First-principles data

Formula  Symmetry  Case  Theory  Result
monoclinic Al<sub>2</sub>Ca<sub>4</sub>Si<sub>2</sub>O<sub>11</sub>  C2, monoclinic  conduction-band electrons  r2SCAN + SOC  (PF/τ)_max (600 K, abs(S) ≥ 100 μV/K) 8.0 ×10¹⁰ W/(m K² s); (PF/τ)_max (900 K, abs(S) ≥ 100 μV/K) 16 ×10¹⁰ W/(m K² s)
BiAlTeO6  P312  electrons  r2SCAN + SOC  maximum S²σ/τ at 300 K 5.0 ×10¹⁰ W/(m K² s); maximum S²σ/τ at 600 K 16 ×10¹⁰ W/(m K² s); maximum S²σ/τ at 900 K 28 ×10¹⁰ W/(m K² s)